1. CaGa4 (I4/mmm, tetragonal): r2SCAN formation enthalpy -0.42 eV per atom